V5Mo4Co [P4/mmm] / r2SCAN meta-GGA / ε1 at 633 nm: -2.7 / ε2 at 633 nm: 29
Mg4Au2Zn [R-3m] / r2SCAN meta-GGA / unscreened free-carrier plasma energy ħω_p: 6.46 eV / minimum Drude plasma frequency over polarization directions: 5.89 eV / position of the lowest plasmon resonance: 9.25 eV / plasmonic FOM (−Re ε/Im ε) at 633 nm: 0.70 / percentage of solar radiation absorbed by an opaque slab: 22 % / visible light transmission (VLT) through a 10 nm film: 18 %